Computed values

HSE06 gives Fe2 Ni1 O24 P6 V3 [P1, triclinic] a calculated direct band gap of 1.35 eV.

r²SCAN gives K4 Np1 O8 Pu3 [R3̄m, rhombohedral] a formation energy relative to the convex hull of 25 meV/atom, a cohesive energy of the solid of 5.23 eV atom⁻¹ and a volumetric mass density of 7.49 g/cc.